We ran derived from AMSET without the carriers' screening of phonons (r2SCAN's bands fitted to HSE06's, with spin-orbit coupling), and from the phonons' Boltzmann equation (r2SCAN+rVV10) on ZrSe2 [P-3m1] (temperature: 300) and found that its ZT at optimal n-type doping (T = 300 K, calculated κ<sub>L</sub>) is 0.04.